First-principles data

PBEsol gives AlCu (I4_1/amd) a ρλ perpendicular to the c-axis of 7.192 10⁻¹⁶ Ω m² and a ρ0 × λ (∥ c) of 8.862 10⁻¹⁶ Ω m².

PBEsol gives MoRu3Cu2 (P4/mmm) a ρλ perpendicular to the c-axis of 4.403 10⁻¹⁶ Ω m², a ρ0 × λ (∥ c) of 9.366 10⁻¹⁶ Ω m², a ν (Hill average) of 0.343, a longitudinal wave speed cL in a polycrystal of 5.775 km/s, a S-wave velocity of the polycrystalline material of 2.823 km/s and an elastic-constant Debye temperature TD of 399.9 K.

r2SCAN predicts that CaLaS2 (R-3m) has a ρλ perpendicular to the c-axis of 17.05 10⁻¹⁶ Ω m² and a ρ0 × λ (∥ c) of 24.84 10⁻¹⁶ Ω m².

r2SCAN gives WRhCu2 (P4/mmm) a ρλ perpendicular to the c-axis of 5.910 10⁻¹⁶ Ω m² and a ρ0 × λ (∥ c) of 12.95 10⁻¹⁶ Ω m².